First-principles data

HfPt7Si2 (I4/mmm)
functional: r²SCAN
worst-axis ρ0λ: 22.2 ×10⁻¹⁶ Ω m²

hexagonal Zn3In4 (P6/mmm)
functional: r²SCAN
worst-axis ρ0λ: 10.3 ×10⁻¹⁶ Ω m²

V4W2Al3C3 (C2/c)
functional: r²SCAN
worst-axis ρ0λ: 29.9 ×10⁻¹⁶ Ω m²

monoclinic FeRhSe4 (P2_1/c)
functional: r²SCAN
worst-axis ρ0λ: 85.4 ×10⁻¹⁶ Ω m²

orthorhombic BaPd2Ga3 (Cmcm)
functional: r²SCAN
worst-axis ρ0λ: 25.7 ×10⁻¹⁶ Ω m²

tetragonal Ba2Eu2BiSbO (I4mm)
functional: r2SCAN+rVV10
worst-axis ρ0λ: 867 ×10⁻¹⁶ Ω m²
spin polarization of the current: -50 %

monoclinic PtAu2Zn8 (C2/m)
functional: r²SCAN
worst-axis ρ0λ: 13.2 ×10⁻¹⁶ Ω m²

monoclinic Ba2Au (C2/m)
functional: r2SCAN+rVV10
worst-axis ρ0λ: 38.3 ×10⁻¹⁶ Ω m²
spin polarization of the current: 3 %

Y4GeTe2Se (P2/m)
functional: r2SCAN+rVV10
worst-axis ρ0λ: 36.1 ×10⁻¹⁶ Ω m²

Cr5Te4Se4 (C2/m)
functional: r²SCAN
worst-axis ρ0λ: 48.2 ×10⁻¹⁶ Ω m²
spin polarization of the current: 41 %

Ti8Ni3Ag (P4/mmm)
functional: r²SCAN
worst-axis ρ0λ: 27.3 ×10⁻¹⁶ Ω m²

rhombohedral Ti4Ni3Ga (R-3m)
functional: r²SCAN
worst-axis ρ0λ: 35.4 ×10⁻¹⁶ Ω m²

orthorhombic Pd5Pt6Sb (Immm)
functional: r²SCAN
worst-axis ρ0λ: 11.4 ×10⁻¹⁶ Ω m²

tetragonal Mg3CrRh4 (P4/mmm)
functional: r²SCAN
worst-axis ρ0λ: 12.6 ×10⁻¹⁶ Ω m²

orthorhombic V6Cr5Mn (Immm)
functional: r²SCAN
worst-axis ρ0λ: 8.13 ×10⁻¹⁶ Ω m²
spin polarization of the current: -30 %

hexagonal ScNiPb (P-62m)
functional: r²SCAN
worst-axis ρ0λ: 147 ×10⁻¹⁶ Ω m²